Compound & Symmetry & Method & Result \\
\hline
SrPdPt$_{2}$O$_{6}$ & Cmmm, no. 65 & HSE06 & unit cell volume 242.3 Å³; number of formula units Z 2 \\
AgVO2(NO3) & P21/m & r²SCAN+U+rVV10 & unit cell volume (16 atoms) 199.7 Å³; volume per atom 12.48 Å³ \\
Hf$_{4}$AuAl$_{3}$ & Pmm2, no. 25 & r2SCAN & unit cell volume 152.2 Å³; number of formula units Z 1; volume per atom 19.03 Å³ \\
Nb$_{2}$Co & P$\bar{3}$m1, no. 164 & PBEsol & unit cell volume 90.14 Å³; number of formula units Z 2 \\
LiYCu2O4 & P4/mmm & r2SCAN & unit cell volume 86.88 Å³; number of atoms in the cell 8 \\
Sc3Co6AlIn2 & C2/m & r²SCAN+rVV10 & unit cell volume (Z = 2) 334.4 Å³ \\
Ag$_{2}$SnSSe$_{2}$ & Cmc2$_{1}$, no. 36 & r2SCAN & unit cell volume 637.5 Å³; number of atoms in the cell 24 \\
PtAuSn$_{4}$ & P4/mmm, no. 123 & HSE06 & unit cell volume (6 atoms) 143.5 Å³; volume per atom 23.92 Å³ \\
NaYZr2N4 & R-3m & PBEsol & unit cell volume (hexagonal axes) 314.6 Å³; number of formula units Z 3 \\
Hf$_{5}$N$_{4}$ & I4/m, no. 87 & r2SCAN & unit cell volume (Z = 2) 231.3 Å³ \\
MgPt$_{6}$Ag & Fm$\bar{3}$m, no. 225 & WC & unit cell volume (32 atoms) 490.1 Å³; volume per atom 15.31 Å³ \\
BaGa3Cd & I4mm & PBEsol & unit cell volume 232.7 Å³; number of atoms in the cell 10 \\
Yb$_{4}$P$_{2}$O & I4/mmm, no. 139 & HSE06 & unit cell volume (14 atoms) 290.2 Å³; volume per atom 20.73 Å³ \\
BaAuGa & Pnma, no. 62 & PBEsol & unit cell volume 300.1 Å³; number of atoms in the cell 12 \\
Hf$_{2}$PdTe$_{3}$Se$_{3}$ & R3, no. 146 & rVV10 & unit cell volume (hexagonal axes) 746.4 Å³; number of atoms in the cell 27 \\
ZrWMo$_{2}$N$_{4}$ & P$\bar{3}$m1, no. 164 & PET-OMat-S (machine-learned potential) & unit cell volume 84.90 Å³; number of atoms in the cell 8; volume per atom 10.61 Å³ \\